First-principles data

Within DFT (r2SCAN), NiNbVO6 (nickel niobium vanadium oxide) (space group #1) is found to have a lowest ω_opt(Γ) (< 0 if imaginary) of 61.80 1/cm.
Within DFT (r2SCAN), ZnIn2SnO6 (space group R3) (+1.2% uniaxial strain along [0001]) is found to have a lowest ω_opt(Γ) (< 0 if imaginary) of 108.8 1/cm, a mean clamped-ion dielectric constant of 4.369 and a long-wavelength refractive index n∞ averaged over polarisation directions of 2.090.
Within AMSET (on r2SCAN's bands), Ga6AlAs7 (space group R3) (light: sun, lifetime: 1, gap: HSE06, bands: semilocal) is found to have a μn in the cell of 5267.3 cm²/(V s) and a hole mobility in the cell of 311.6 cm²/(V s).
Within DFT (r2SCAN), intermetallic Ta2CuZn (space group #99) is found to have a reflectivity (450 nm) of 51 %, a reflectivity (550 nm) of 54 %, a reflectivity (633 nm) of 56 % and a reflectivity (650 nm) of 57 %.
a cubic hafnium nitride (100)/tetragonal dysprosium oxytelluride (103) junction was studied in r2SCAN+rVV10, where its shortest interfacial contact distance equals 2.10 angstrom and its interface dipole equals -0.70 eV.
Within DFT (r2SCAN), the (10-1) facet of Tl3PbNbO5 (thallium lead niobium oxide) (space group #8) is found to have a surface formation energy of 0.19 J/m2.
Within MS2, InScN2 (indium scandium nitride) (space group #156) is found to have a calculated band gap Eg of 0.76 eV.
Within HSE06 + SOC, α-BaZn2As2 (space group #62) is found to have a σ/τ (undoped, 600 K) of 0.0029 ×10¹⁸ per Ω m s and a σ/τ (undoped, 900 K) of 0.057 ×10¹⁸ per Ω m s.
Within hybrid DFT (HSE06), Rb2CuBrF6 (space group #139) is found to have a calculated minimum direct band gap of 1.93 eV and a calculated fundamental gap including spin–orbit effects of 1.82 eV.
Within DFT (r2SCAN), Y6SiSe2S3 (space group #12) is found to have a closest Y–S contact distance of 2.77 angstrom, a closest Y–Si contact distance of 2.78 angstrom and a closest Y–Se contact distance of 2.90 angstrom.
A Mg-site vacancy (VMg) in Mg2ZnN2 (magnesium zinc nitride) (space group #139) was studied in r2SCAN with HSE06 band edges, where its zero-phonon transition energy for electron capture by the q = +2 defect equals 0.89 eV and its lattice reorganization energy λ (e⁻ capture, initial q = +2) equals 0.59 eV.
Lu4Si3GeO14 (space group #6) was studied in DFT (r2SCAN), where its volume equals 12.5 Å3/atom.
Cs2HgBr4 (cesium mercury bromide) (space group #14) was studied in r2SCAN+rVV10 (remark: has imaginary modes; without LO-TO splitting), where its maximum zone-center phonon frequency (no LO-TO splitting) equals 174 1/cm.
A Si antisite on the Be site (SiBe) in Cu2BeSiTe4 (space group #121) was studied in r2SCAN+rVV10 with HSE06 band edges, where its zero-phonon transition energy for electron capture by the q = +1 defect equals 0.52 eV and its lattice reorganization energy λ (e⁻ capture, initial q = +1) equals 0.44 eV.
sodalite-type Ca4Al6O13 was studied in HSE06+BSE, where its binding energy of the lowest Q = 0 exciton equals 0.965 eV, its lowest bright exciton energy equals 4.601 eV and its real part of the complex refractive index at 589 nm with excitonic effects equals 1.689.
Within TASK, Cu3PS4 (space group #121) is found to have an electron effective mass m* of 0.65 m₀.